V2WPN (space group Cmcm, No. 63) | r²SCAN | unit cell volume (Z = 4): 231.6 Å³ | volume per atom: 11.58 Å³
V5Si3 (space group I4/mcm) | revPBE+D3 | unit cell volume: 391.7 Å³ | number of formula units Z: 4
Nb2O5 (space group P41212, No. 92) | r²SCAN | unit cell volume (Z = 4): 391.4 Å³
C15 NbCr2 (space group Fd-3m) | RPBE | unit cell volume: 341.3 Å³ | number of formula units Z: 8
InGa2BPN3 (space group Cm, No. 8) | PET-OMAD-S (machine-learned potential) | unit cell volume: 199.2 Å³ | number of formula units Z: 2
LaCu2Ag3 (space group P6/mmm, No. 191) | HSE06 | unit cell volume: 117.5 Å³ | number of formula units Z: 1
LiLuPtGe (space group F-43m, No. 216) | HSE06 | unit cell volume: 264.6 Å³ | number of atoms in the cell: 16
Ga3AlP3As (space group Amm2, No. 38) | SevenNet-0 (machine-learned potential) | unit cell volume: 344.7 Å³ | number of formula units Z: 2
Mo3CP (space group Cmcm, No. 63) | PBEsol | unit cell volume: 251.2 Å³ | number of atoms in the cell: 20 | volume per atom: 12.56 Å³
LaHfNO2 (space group I212121) | SevenNet-l3i5 (machine-learned potential) | unit cell volume: 281.4 Å³ | number of atoms in the cell: 20
Re4S2Te3Se3 (space group Pm, No. 6) | rVV10 | unit cell volume (12 atoms): 267.2 Å³
AgInGa2 (space group C2/m, No. 12) | r²SCAN | unit cell volume: 162.1 Å³ | number of formula units Z: 2
Pd2Cd2In (space group P4/mbm, No. 127) | r²SCAN | unit cell volume (10 atoms): 190.0 Å³
CsAgSnCl6 (space group P312) | LDA | unit cell volume: 284.6 Å³ | number of formula units Z: 1
Ti3Mo3C5 (space group Cm, No. 8) | PBE | unit cell volume (Z = 2): 244.9 Å³
Al2STe2 (space group Imm2, No. 44) | PET-MAD-S 1.6+D3(BJ) (machine-learned potential) | unit cell volume (10 atoms): 284.8 Å³
ZrAu2 (space group I4/mmm, No. 139) | r²SCAN | unit cell volume: 112.5 Å³ | number of atoms in the cell: 6
LaPmO2Br2 (space group P4mm, No. 99) | r2SCAN+rVV10 | unit cell volume (6 atoms): 123.8 Å³ | volume per atom: 20.64 Å³
LaTiCoAu (space group Amm2, No. 38) | PBEsol | unit cell volume (8 atoms): 153.1 Å³
Ba5In4Te4S7 (space group Imm2, No. 44) | LAK | unit cell volume: 1349 Å³ | number of atoms in the cell: 40
2H-Si | LDA | unit cell volume (4 atoms): 78.92 Å³ | volume per atom: 19.73 Å³
Rb2HgGePo4 (space group I-42m, No. 121) | r2SCAN+rVV10 | unit cell volume (Z = 2): 591.5 Å³
W3S4Te2 (space group Cm, No. 8) | SevenNet-0+D3(BJ) (machine-learned potential) | unit cell volume (18 atoms): 356.7 Å³ | volume per atom: 19.82 Å³
Na2CdSiSeS3 (space group P2, No. 3) | r²SCAN | unit cell volume (16 atoms): 346.7 Å³
SnGeN2 (space group I-42d) | BEEF-vdW | unit cell volume (16 atoms): 240.7 Å³ | volume per atom: 15.05 Å³
Re2MoO9 (space group P4/mmm, No. 123) | PET-OMat-S (machine-learned potential) | unit cell volume (12 atoms): 164.5 Å³
NbAuAl (space group I4mm, No. 107) | OFR2 | unit cell volume (6 atoms): 97.86 Å³
Cd4SSe2Te (space group C2/m, No. 12) | r²SCAN | unit cell volume: 378.6 Å³ | number of formula units Z: 2
Si2As2O (space group Cmc21, No. 36) | PBEsol | unit cell volume: 395.0 Å³ | number of atoms in the cell: 20
CaTiF6 (space group Fm-3m, No. 225) | PET-MAD-S 1.6 (machine-learned potential) | unit cell volume: 559.5 Å³ | number of formula units Z: 4
Mn2Pt3Ni3 (space group Cm, No. 8) | r²SCAN (remark: not the ground state) | unit cell volume: 215.9 Å³ | number of atoms in the cell: 16
PdNiGe2 (space group Pmn21, No. 31) | PET-OMat-S (machine-learned potential) | unit cell volume (8 atoms): 121.8 Å³